Computed values

r2SCAN predicts that a neutral Zr vacancy in ZrTi2N4 (space group Cmcm) (Zr-rich) has a defect formation enthalpy ΔHf of 7.08 eV.

r2SCAN shifted to the HSE06 gap gives Cs3Ag2PdF9 (space group P-3m1) an ordinary index no at 589 nm (E ⊥ c) of 0.69 and a refractive index nc at 589 nm of 0.52.

r2SCAN predicts that CaLu2O4(100) surface (space group Fd-3m) has a specific surface energy of 1.16 J/m^2.

PET-OMat-S (machine-learned potential) predicts that Re3Pt12Ni (space group P4/mmm) has a Hill shear modulus of 84.31 GPa, a Young's modulus (Voigt–Reuss–Hill average) of 227.2 GPa, a C11 of 327.6 GPa, a C12 of 203.6 GPa, a C13 of 208.0 GPa and a C33 of 335.6 GPa.

r2SCAN gives SrRuGa (space group P4/nmm) a 4d orbital population per Ru atom (occupied states) of 7.7, an occupied Ru 4d band centre relative to EF of -1.65 eV, a 4s orbital population per Ga atom (occupied states) of 1.3, an occupied Ga 4s band centre relative to EF of -6.45 eV, a 4p orbital population per Ga atom (occupied states) of 2.4 and an occupied Ga 4p band centre relative to EF of -2.31 eV.

r2SCAN gives NiRh6Ir5 (space group Cmmm) a volume per atom of 13.7 Å³/atom.

PET-OMAD-S+D3(BJ) (machine-learned potential) predicts that silicon(IV) selenide (space group I-42d) (remark: doubtful: it relaxed to a cell whose proportions differ from the given one's by over 8%) has a formation energy of -0.38 eV per atom. When SiSe2 (phase not stated) is measured, the formation enthalpy is -177.6 kJ/mol (single crystal, 298.15 K, fluorine combustion calorimetry).

r2SCAN gives MnNi5Sb (space group P4/mmm) a 5p orbital population per Sb atom (occupied states) of 3.6 and an occupied Sb 5p band centre relative to EF of -4.27 eV.

r2SCAN predicts that Li3Sn(111) surface (space group Fm-3m) has a specific surface energy of 0.62 J/m^2.

r2SCAN+U+rVV10 shifted to the HSE06 gap gives Fe2RuI8 (space group C2/m) a 589 nm refractive index for polarization 41° off the c-axis of 2.16, a nb(589 nm) of 2.39 and a refractive index at 589 nm for light polarized at 41° to a of 3.76.

r2SCAN predicts that La2Ni4InSi3 (space group P-4m2) has a reflectivity at 450 nm of 41 %, a reflectivity at 550 nm of 48 %, a reflectivity at 633 nm of 50 % and a reflectivity at 650 nm of 51 %.

r2SCAN+rVV10 gives Rb2Se5(101) surface (space group P2_12_12_1) (terminated by Se over Se, Se and RbSe) a direction-averaged surface stress (tensile positive) of 0.4 N/m.

MS2 gives VRu2 (space group Immm) ((100)-plane biaxial strain: -1.6%) a density of electronic states g(E) within roughly 0.2 eV on either side of the Fermi level of 1.285 states/eV per atom and a mean carrier speed at the Fermi energy of 3.510 10⁵ m/s.

r2SCAN+rVV10 gives Y2Be2(BO3)3(OH)·H2O (space group P1) a formation energy of -2.72 eV per atom.

r2SCAN+U gives Zn2V3O8 (space group R-3m) an E(VB) − E(VB−1) in the spin channel of the valence-band maximum of 0.00 eV.

r2SCAN gives amorphous Ti65Zr35 oxide (remark: a learned potential made the glass) a low-frequency dielectric constant of 29.334.

r2SCAN+rVV10 gives Bi2RuO7 (space group Cmcm) a mass per unit volume of 7.02 g/cc, an energy above the convex hull of competing phases of 98 meV/atom, a cohesive energy per atom of 4.19 eV per atom and a total DOS at the Fermi energy of 0.14 per eV per atom.

r2SCAN predicts that MoRu4Al3 (space group P4/mmm) has a volume-normalized absorption cross section of a small nanosphere in water (400–700 nm) of 7.8 μm²/μm³ and a volume-normalized absorption cross section of a small nanosphere in water (700–1350 nm) of 3.7 μm²/μm³.

r2SCAN+rVV10 predicts that tetragonal MoSi2(110) on top of trigonal Pr2O2S(0001), fit 4 (remark: this method failed a lab check: work of separation) has a separation work of 1.20 J/m^2.

rMS-RPBEl gives gallia (space group R-3) (at p = 9 GPa) a computed direct gap Eg,dir of 3.446 eV. In the lab, Ga2O3 (β, C2/m) at ambient pressure shows a smallest direct gap of 4.9 eV (ARPES).

r2SCAN+rVV10 predicts that ordered HgSe0.25S0.75 (space group Pmn2_1) (remark: may be too low, without LO-TO splitting) has a largest phonon frequency in the Brillouin zone of 282 1/cm.

r2SCAN predicts that Cu7GaSi2 (space group I4/mmm) has a wavelength of the dip in R(λ) of 430 nm and a R_min at the reflectivity dip of 26 %.

r2SCAN predicts that CaScNi2P2 (space group P-3m1) has an unscreened Drude plasma frequency ħω_p of 3.79 eV, a minimum unscreened plasma energy over polarizations of 0.60 eV, a lowest plasmon frequency of 16.64 eV, a solar absorptance αs (opaque) of 49 %, a T_vis of a 10 nm film of 38 % and a width of the hyperbolic frequency range of 0.15 eV.

rVV10 gives WMoS2Se2 (space group C2/m) a hole effective mass (harmonic mean over directions) of 0.908 m0, a Hill shear modulus of 27.42 GPa, a Young's modulus (Voigt–Reuss–Hill average) of 70.07 GPa and a Poisson's ratio (Voigt–Reuss–Hill average) of 0.278.